First-principles data

Formula  Symmetry  Theory  Remark  Net magnetic moment [μB per atom]
Ca₃(BH₄)₃As  P4̄3m  r2SCAN  -  0.00
Mg₃Ir  P6₃cm  r2SCAN  -  0.00
YMn₈Ga₄  I4̄m2  r2SCAN  the magnetic order is undecided  0.00
LiTcN2  P63/mmc  r2SCAN  -  0.00